DFT results

r²SCAN+rVV10 run on Y5GeTe5 (space group C2/m) finished: reflectivity (450 nm) = 33 %, reflectivity (550 nm) = 29 %, reflectivity (633 nm) = 28 %, reflectivity (650 nm) = 28 %
r²SCAN+rVV10 run on GdSI (space group Pmmn) finished: antiferromagnetic-to-paramagnetic transition temperature = 2.9 K, mean-field ordering temperature = 8.0 K, paramagnetic Curie temperature θp = -18 K, magnon band width = 0.95 meV, largest spin-wave velocity = 0.53 km s⁻¹
r²SCAN+DMFT at 600 K with a fixed double counting, paramagnetic run on tetragonal Ti2CrMn2C2 (space group #139), double counting: fixed, bands: r2scan, kelvin: 600 finished: energy gap from paramagnetic DMFT = 0.0 eV, largest unscreened (instantaneous) local moment along one axis within DMFT = 2.24 μ_B
r²SCAN, from the elastic constants run on tetragonal AgIn3P2Te2 (space group #115) finished: vL (polycrystal) = 3.87 km s⁻¹, S-wave velocity VS of the polycrystalline aggregate = 1.96 km s⁻¹, ΘD (elastic) = 210 K
r²SCAN run on La2VWN4 (space group P4/mmm), 1 + 1 superlattice finished: cell volume per atom = 14.0 Å³ per atom
r²SCAN+SOC run on monoclinic Ti3Ta2C4 (space group #12), Mo_Ta defect, 1 in every 6 substituted finished: substitutional energy = 0.88 eV
r²SCAN+rVV10 run on monoclinic C8H8O14P2Sn4 (space group #14) finished: hull distance = 174 meV/atom, cohesive energy Ec = 5.03 eV per atom, crystallographic density Dx = 3.29 g/cm3, SOC-corrected formation energy = -1.106 eV per atom
r²SCAN with HSE06 band edges run on chalcopyrite-type zinc silicon diphosphide, Tm_Zn defect (remark: further charges may be stable; 4f levels left out) finished: (0/+) level relative to the valence band maximum = 1.89 eV, (0/+) level's depth below the conduction band minimum = 0.10 eV
r²SCAN+rVV10 run on Rb4YAc3Se8 (space group R-3m) finished: average partial charge on rubidium by Bader partitioning = 0.79 e, average partial charge on yttrium by Bader partitioning = 2.00 e, average partial charge on actinium by Bader partitioning = 2.00 e, average partial charge on selenium by Bader partitioning = -1.40 e
r²SCAN+rVV10 with HSE06 band edges run on BiOBr/MoTe2 bilayer (remark: this method failed a lab check: barrier for holes) finished: valence-band edge of MoTe2 above that of BiOBr = 2.84 eV
r²SCAN run on tetragonal Ba2LaPd (space group #129) finished: lanthanum electric field gradient (Vzz) = 6.44 ×10²¹ V/m², asymmetry parameter of the electric field gradient at La = 0.00, magnitude of CQ(La) = 32.1 MHz, highest ν_NQR(La) = 6.87 MHz
r²SCAN+rVV10 run on monoclinic C14H13NOS (space group #4) finished: oxygen electric field gradient (Vzz) = 20.1 ×10²¹ V/m², asymmetry parameter of the electric field gradient at O = 0.98, magnitude of CQ(O) = 12.5 MHz, highest ν_NQR(O) = 3.31 MHz, nitrogen electric field gradient (Vzz) = -6.83 ×10²¹ V/m², asymmetry parameter of the electric field gradient at N = 0.24
HSE run on Mg0.5Zn0.5SiN2 (space group #33), substitutionally disordered alloy finished: calculated energy gap including spin-orbit interaction = 5.13 eV, calculated smallest direct gap = 5.58 eV, calculated band gap bowing parameter = 0.26 eV
r²SCAN+SOC run on Ti3Mo5 (space group Amm2) finished: cell volume per atom = 15.8 Å³ per atom
r²SCAN run on orthorhombic YMg5In6 (space group #71) finished: formation energy from the elements = -0.23 eV per atom
r²SCAN run on tetragonal IrPd2In4 (space group #139) finished: absorptive part ε2 of the interband dielectric function averaged from 800 to 2500 nm = 14